Computed values

Task: estimate the r²SCAN+rVV10 result for KC9 in C2/m.
Answer: density 1.93 g/cm³, energy above competing phases 14 meV/atom, cohesive energy 7.06 eV/atom and states at Fermi level 0.23 per eV per atom

As measured, Tc2Al3 (P-3m1) has a density of 6.022 g/cm³ (X-ray).
Q: What does r²SCAN+rVV10 give for Tc2Al3 in #164?
A: The density is 5.62 g/cm³, the energy above competing phases is 349 meV/atom, the cohesive energy is 5.05 eV/atom and the states at Fermi level is 0.78 per eV per atom.

Measurements on PbCu3V2O8Cl2 (Ibam) find a density of 4.81 g/cm³ (leningradite, single crystal, measured specific gravity).
Q: What does r²SCAN give for PbCu3V2O8Cl2 in #72?
A: The density is 5.03 g/cm³, the energy above competing phases is -3 meV/atom and the cohesive energy is 4.73 eV/atom.

Experiment gives BiNbO4 (phase not stated) a density of 7.297 g/cm³ (from XRD lattice parameters).
Q: What does r²SCAN+D3 give for bismuth niobate in #4?
A: The density is 7.39 g/cm³ and the energy above competing phases is 19 meV/atom.

Q: What does r²SCAN+rVV10 give for Sr3Tl2H2 in #139?
A: The density is 6.20 g/cm³, the energy above competing phases is 7 meV/atom, the cohesive energy is 2.76 eV/atom and the states at Fermi level is 0.27 per eV per atom.

Task: estimate the r²SCAN result for Rb2MgBeF6 in #225.
Answer: density 4.39 g/cm³, energy above competing phases 194 meV/atom and cohesive energy 4.49 eV/atom

Measurements on Sr3MgNb2O9 (hexagonal perovskite, P-3m1) find a density of 5.378 g/cm³ (ceramic, X-ray density).
Task: estimate the r²SCAN result for Sr3MgNb2O9 in P-3c1.
Answer: density 5.34 g/cm³, energy above competing phases -46 meV/atom and cohesive energy 6.25 eV/atom

Task: estimate the rev-vdW-DF2 result for C2H2Cl2 in P21/c.
Answer: density 1.67 g/cm³ and energy above competing phases 302 meV/atom